rubidium palladium carbide Rb2PdC2 (P-3m1, trigonal), p-type conduction by HSE06 + spin-orbit coupling → peak thermoelectric power factor per relaxation time at 300 K 53 ×10¹⁰ W/(m K² s), peak thermoelectric power factor per relaxation time at 600 K 95 ×10¹⁰ W/(m K² s), peak thermoelectric power factor per relaxation time at 900 K 130 ×10¹⁰ W/(m K² s)